Calculated properties

## a-Ga0.7Hf0.3O1.2N0.3 in contact with GaN
r2SCAN with hybrid band edges results
remark: a learned potential made the glass; this method failed a lab check: barrier for electrons
electron tunneling barrier: 0.63 eV

## Ir2HfGa in I4/mmm
PBEsol results
rigidity modulus: 94 GPa
modulus of elasticity in tension: 250 GPa

## ScIrGa2 in Cmcm, at 4.5 GPa
r2SCAN+SOC results
V/N: 16 Å3/atom

## Sr2BaTeO6 in No. 148
r2SCAN results
formation energy per atom: -2.5 eV per atom

## PdNb2Ti in No. 216
r2SCAN results
ħω_p (intraband, unscreened): 3.47 eV
lowest plasmon energy: 10.21 eV
−ε1/ε2 at 633 nm: 0.29
opaque-surface solar absorptance α_sol: 29 %
luminous transmittance of a 10 nm thick film: 10 %
mean ε2 over 800–2500 nm (interband only, no Drude term): 78

## GaMg2As in No. 166
r2SCAN results
principal component of the electric field gradient at the gallium site: 2.75 ×10²¹ V/m²
electric field gradient asymmetry η at the gallium nucleus: 0.00
magnitude of the Ga quadrupole coupling constant: 11.4 MHz
position of the highest-frequency peak in the gallium NQR spectrum: 5.68 MHz
principal component of the electric field gradient at the arsenic site: 3.48 ×10²¹ V/m²
electric field gradient asymmetry η at the arsenic nucleus: 0.00

## bilayer with PtSeTe on top of MoSSe
r2SCAN+rVV10 results
interface binding energy: 15.9 meV Å⁻²
van der Waals gap: 3.70 angstrom
interface dipole: -0.0505 eV

## Cu4TmBa2O8 in No. 65
r2SCAN results
bulk elastic modulus: 119 GPa

## AlPd2Ti2Sb in No. 122
r2SCAN results
electron effective mass: 1.10 m₀

## ordered ZnS0.5Te0.5 in No. 156, biaxial ε∥ = -2.4%, (11-20) plane
r2SCAN results
lowest optical phonon frequency at Γ (imaginary shown as negative): 28.54 cm⁻¹

## FrSbO5H4 in No. 2
r2SCAN results
electron occupation of the 1s subshell per hydrogen atom: 0.3
H 1s-band center vs. VBM (occupied states): -5.42 eV

## IrHoGe2 in No. 71
r2SCAN results
real relative permittivity (n² − k²) at 633 nm: 7.8
optical dielectric constant (imaginary part, 633 nm): 13

## CsAcPdO3 in C2/m
r2SCAN shifted to the HSE06 gap results
computed optical absorption onset relative to Eg: 1.17 eV
energy at which direct absorption first reaches 10 per micrometre: 3.35 eV
direct optical absorption coefficient α at λ = 589 nm: 0.00 per μm
ideal solar cell efficiency for a 0.5 μm thick absorber with direct absorption only: 2.9 %

## LiGaGe2Se6 in Cc
r2SCAN, on the structure from HSEsol, of the electrons alone, at long wavelengths results
refractive index n (r2SCAN): 2.447
optical birefringence from the r2SCAN functional: 0.120

## Np2K5F12 in No. 12
r2SCAN results
distance between the nearest neptunium and fluorine atoms: 2.27 angstrom
distance between the nearest potassium and fluorine atoms: 2.57 angstrom

## VMg2BiO6 in No. 62
r2SCAN, of the electrons alone, at long wavelengths results
linear birefringence: 0.147
index of refraction: 1.942

## BaS8 in No. 13
r2SCAN results
bulk elastic modulus: 10 GPa

## Pb4Au3Ba2As in No. 115
PBEsol results
remark: without LO-TO splitting
highest Γ-point phonon frequency: 134 cm⁻¹

## AgPdF6 in P-1
r2SCAN shifted to the HSE06 gap results
static refractive index n(0): 2.05
ion-clamped dielectric constant: 4.20
RI at 589 nm: 2.24
zero-frequency electronic birefringence Δn(0): 0.119
birefringence value (Δn) at λ = 589 nm: 0.154
energy at which direct absorption first reaches 1 per micrometre: 2.38 eV

## Ga6Ba4O12S in No. 217
r2SCAN results
highest infrared-active longitudinal optical mode frequency: 773 cm⁻¹

## Mg3TeSe2 in No. 9, evaluated at temperature T = 300 K
r2SCAN+rVV10 results
50% quantile of the κL-weighted phonon frequency distribution: 38 cm⁻¹
90% quantile of the κL-weighted phonon frequency distribution: 91 cm⁻¹

## cubic CdSe(110) grown on SiO2(100) [P41212]
r2SCAN+rVV10 results
shortest distance across the interface: 2.12 angstrom

## Ta7Cu3O19 in No. 176, (10-10) surface, top layer a half layer of O, then 3 O, from the bulk band edges
HSE06 results
E_vac − E_VBM: 6.4 eV

## SnAu4Mg2 in No. 12
r2SCAN results
imaginary part of the interband dielectric function at 0.5 eV: 119
imaginary part of the interband dielectric function at 0.75 eV: 95
imaginary part of the interband dielectric function at 1 eV: 64
imaginary part of the interband dielectric function at 1.25 eV: 42
imaginary part of the interband dielectric function at 1.5 eV: 32
imaginary part of the interband dielectric function at 2 eV: 21

## MoScSr4O8 in No. 10
r2SCAN+U and HSE06 results
remark: has imaginary modes
ion-clamped dielectric constant: 4.10
index of refraction: 2.03
linear birefringence: 0.031
sub-bandgap reflectance: 0.115
electronic polarizability: 24.5 Å³ per formula unit
highest infrared-active longitudinal optical mode frequency: 781 cm⁻¹

## MoAu5 in Cmmm
PBEsol results
remark: not the ground state
spin polarisation in the vicinity of the Fermi level: -14.34 %
modulus of rigidity (Hill average): 34.62 GPa
Hill Young's modulus EH: 97.45 GPa
highest spin magnetic moment among all atomic sites: 1.359 Bohr magnetons
ν (Hill average): 0.407
polycrystalline longitudinal sound velocity: 3.531 km/s

## Al2Be2CaN4 in No. 83
r2SCAN results
magnetization M: 0.0 μ_B/atom

## Ni4Sc3B4C3 in No. 139
r2SCAN results
single-crystal elastic constant C11: 315 GPa
single-crystal elastic constant C12: 148 GPa
single-crystal elastic constant C13: 121 GPa
single-crystal elastic constant C33: 360 GPa
single-crystal elastic constant C44: 82.3 GPa
single-crystal elastic constant C66: 159 GPa

## GaYBa2Te5 in No. 36, iron substituting for gallium
r2SCAN+rVV10 with HSE06 band edges results
free-to-bound emission linewidth at 300 K (hole capture in charge state -1): 0.26 eV

## Cu2CdSnTe4 in I-42m, +1.6% uniaxial strain along [001]
PBEsol results
V/N: 30 Å3/atom

## C48H26S2 in No. 5
r2SCAN+rVV10 results
principal component of the electric field gradient at the sulfur site: 17.0 ×10²¹ V/m²
electric field gradient asymmetry η at the sulfur nucleus: 0.63
magnitude of the S quadrupole coupling constant: 28.5 MHz
position of the highest-frequency peak in the sulfur NQR spectrum: 15.2 MHz

## Al5As2PSe3 in No. 25
r2SCAN results
hull distance: 6 meV/atom
E_coh: 3.97 eV per atom
D_calc: 3.54 g cm⁻³